Simulation summary

Q: What does PET-OMAD-S (machine-learned potential) give for In6P5As (Cm)?
A: The unit cell volume (24 atoms) is 620.7 Å³.

Q: What does r2SCAN give for AgY3 (Pnma)?
A: The unit cell volume is 465.6 Å³, the number of formula units Z is 4 and the volume per atom is 29.10 Å³.

Q: What does AM05 give for SnGeSi6 (R3m)?
A: The unit cell volume (hexagonal axes) is 533.8 Å³ and the number of atoms in the cell is 24.

Q: What does PBEsol give for N2VW (C2/c)?
A: The unit cell volume is 295.7 Å³, the number of atoms in the cell is 32 and the volume per atom is 9.242 Å³.

Task: estimate the r2SCAN result for GaN4Sc3 (Pmn21).
Answer: unit cell volume 368.3 Å³ and number of formula units Z 4

Q: What does r2SCAN give for TaNb3S8 (P2/m)?
A: The unit cell volume is 238.3 Å³ and the number of atoms in the cell is 12.

Q: What does MACE-MPA-0 (machine-learned potential) give for Na2S3U (C2/m)?
A: The unit cell volume is 560.1 Å³ and the number of atoms in the cell is 24.

Q: What does PBE give for AlFe3O6 (R3)?
A: The unit cell volume (hexagonal axes) is 294.0 Å³, the number of atoms in the cell is 30 and the volume per atom is 9.800 Å³.